Q: What does HSE06+D3(BJ) give for ordered Cd0.25Hg0.75O (Pm, No. 6) (ε_biax = -1% in the (010) plane)?
A: The wavenumber of the lowest-lying optical phonon at the Brillouin zone centre (negative if imaginary) is -66.38 cm^-1.

Task: estimate the DFT (PBEsol) result for Pt4Rh6LiAu (I4/mmm, No. 139).
Answer: wavenumber of the lowest-lying optical phonon at the Brillouin zone centre (negative if imaginary) 69.31 cm^-1

Task: estimate the DFT (PBEsol) result for RuAu3 (Pm-3m, No. 221) (using the RuPt3 cell parameters).
Answer: wavenumber of the lowest-lying optical phonon at the Brillouin zone centre (negative if imaginary) 121.1 cm^-1, λ 0.311 and electron mean free path (EMFP) at 300 K 5.423 nm

Q: What does PET-OMat-S (machine-learned potential) give for In5P3Sb2 (I-4m2)?
A: The wavenumber of the lowest-lying optical phonon at the Brillouin zone centre (negative if imaginary) is 34.71 cm^-1, the average κ_L at 300 K is 7.792 W m-1 K-1, the lattice thermal conductivity κ_⊥ (normal to c) at 300 K is 9.206 W m-1 K-1 and the lattice thermal conductivity (κ_xx + κ_yy + κ_zz)/3 at 300 K with one isotope per element is 7.816 W m-1 K-1.

Q: What does HSE06 hybrid DFT give for TaNb5 (Cmmm, No. 65) (using the TaMo5 cell parameters)?
A: The wavenumber of the lowest-lying optical phonon at the Brillouin zone centre (negative if imaginary) is 144.3 cm^-1.

Task: estimate the HSE06 hybrid DFT result for SnZrCl6 (R-3) (+0.8% uniaxial strain along [0001]).
Answer: wavenumber of the lowest-lying optical phonon at the Brillouin zone centre (negative if imaginary) 19.05 cm^-1

Q: What does rVV10 give for HgSbP (Cm) (+1.6% uniaxial strain along [010], other dimensions held)?
A: The wavenumber of the lowest-lying optical phonon at the Brillouin zone centre (negative if imaginary) is 25.58 cm^-1.

Q: What does r2SCAN meta-GGA give for NiCu4 (I4/m, No. 87)?
A: The wavenumber of the lowest-lying optical phonon at the Brillouin zone centre (negative if imaginary) is 168.1 cm^-1.

Q: What does Tersoff (force field) give for ordered Si0.125Ge0.875 (P-4m2, No. 115) (under 8 GPa pressure)?
A: The wavenumber of the lowest-lying optical phonon at the Brillouin zone centre (negative if imaginary) is 102.8 cm^-1.

Task: estimate the Stillinger-Weber (force field) result for Cd3Hg3S4Te2 (P3m1, No. 156).
Answer: wavenumber of the lowest-lying optical phonon at the Brillouin zone centre (negative if imaginary) 26.00 cm^-1

Task: estimate the DFT (PBEsol) result for Na3WO3F3 (R3, No. 146) (ε_[0001] = +2.4%, uniaxial).
Answer: wavenumber of the lowest-lying optical phonon at the Brillouin zone centre (negative if imaginary) 124.2 cm^-1, mean high-frequency relative permittivity 2.472, polarization-averaged long-wavelength refractive index 1.572 and Δn (n_e − n_o) -0.083

Q: What does PET-MAD-S 1.6 (machine-learned potential) give for KLi2F3 (Immm, No. 71) (ε_biax = -0.8% in the (010) plane)?
A: The wavenumber of the lowest-lying optical phonon at the Brillouin zone centre (negative if imaginary) is 138.3 cm^-1.

Task: estimate the r2SCAN meta-GGA result for ordered Mg0.2Zn0.8S0.2Se0.8 (R3m, No. 160) (under 1.5 GPa pressure).
Answer: wavenumber of the lowest-lying optical phonon at the Brillouin zone centre (negative if imaginary) 34.39 cm^-1, mean high-frequency relative permittivity 5.731, polarization-averaged long-wavelength refractive index 2.394 and Δn (n_e − n_o) -0.028

Task: estimate the r2SCAN meta-GGA result for Cs2Se (Fm-3m, No. 225).
Answer: wavenumber of the lowest-lying optical phonon at the Brillouin zone centre (negative if imaginary) 58.03 cm^-1, average κ_L at 300 K 1.213 W m-1 K-1 and lattice thermal conductivity (κ_xx + κ_yy + κ_zz)/3 at 300 K with one isotope per element 1.214 W m-1 K-1

Task: estimate the r2SCAN meta-GGA result for beta′-MoO3 (ε_biax = -2% in the (001) plane).
Answer: wavenumber of the lowest-lying optical phonon at the Brillouin zone centre (negative if imaginary) 72.63 cm^-1, mean high-frequency relative permittivity 5.525 and polarization-averaged long-wavelength refractive index 2.350
Experimentally, unstrained MoO3 (Pnma) has an electronic permittivity of 5.7 and a refractive index of 2.3.

Task: estimate the r2SCAN meta-GGA result for Ca3MgPSbI2 (Pm, No. 6).
Answer: wavenumber of the lowest-lying optical phonon at the Brillouin zone centre (negative if imaginary) 47.34 cm^-1

Task: estimate the HSE06 hybrid DFT result for Rh2CuGe (P4/mmm, No. 123).
Answer: wavenumber of the lowest-lying optical phonon at the Brillouin zone centre (negative if imaginary) 92.40 cm^-1

Q: What does DFT (PBEsol) give for MgTl2SiS4 (I-42m, No. 121)?
A: The wavenumber of the lowest-lying optical phonon at the Brillouin zone centre (negative if imaginary) is 11.55 cm^-1.

Task: estimate the HSEsol result for CrP (I4_1md, No. 109).
Answer: wavenumber of the lowest-lying optical phonon at the Brillouin zone centre (negative if imaginary) 174.8 cm^-1

Q: What does r²SCAN+D3(BJ) give for NaInP2Se3S3 (P1, No. 1)?
A: The wavenumber of the lowest-lying optical phonon at the Brillouin zone centre (negative if imaginary) is 40.81 cm^-1.

Task: estimate the r2SCAN meta-GGA result for TiNbC2 (R3m).
Answer: wavenumber of the lowest-lying optical phonon at the Brillouin zone centre (negative if imaginary) 187.4 cm^-1

Task: estimate the r2SCAN meta-GGA result for In2GaN3 (Cmc2_1, No. 36).
Answer: wavenumber of the lowest-lying optical phonon at the Brillouin zone centre (negative if imaginary) 69.76 cm^-1, average κ_L at 300 K 53.92 W m-1 K-1 and lattice thermal conductivity (κ_xx + κ_yy + κ_zz)/3 at 300 K with one isotope per element 55.45 W m-1 K-1

Task: estimate the r²SCAN+D3(BJ) result for PtSSe (R-3m, No. 166) (+3.6% shear, axes [1-100] and [0001]).
Answer: wavenumber of the lowest-lying optical phonon at the Brillouin zone centre (negative if imaginary) 29.15 cm^-1

Q: What does r2SCAN meta-GGA give for Ca4PBiBr2 (P2/m, No. 10)?
A: The wavenumber of the lowest-lying optical phonon at the Brillouin zone centre (negative if imaginary) is 16.59 cm^-1.